First-principles data

r2SCAN predicts that Ca4Cu2Zn3 (C2/m) has an elastic constant C46 of -8.7 GPa.
r2SCAN predicts that Nb4FeSi3 (I4/mcm) has a net spin moment of 0.31 μ_B/atom.
PBEsol gives HfMo3CN3 (Amm2) a DOS near E_F (about ±0.2 eV) of 0.550 states/eV per atom.
HSE06 gives Ba4Os6O18Cl (I23) a largest absolute integrated magnetization in any Os atomic sphere of 0.81 Bohr magnetons.